First-principles data

| Formula | Symmetry | Theory | Result |
|---|---|---|---|
| MnPt4Zn3 | Pmmm | PBEsol | conventional cell volume 112.4 Å³; number of atoms in the cell 8 |
| ordered BaCaCdAs0.5P0.5Bi | Cm | HSE06 | cell volume V 626.1 Å³; number of atoms in the cell 20 |